Computed values

SnTiSe4 [P2/c] by DFT-LDA -> unit cell volume 272.4 Å³, number of atoms in the cell 12
Ga3IrRh2Ti3 [P-62m] by r2SCAN meta-GGA -> unit cell volume 134.0 Å³, number of formula units Z 1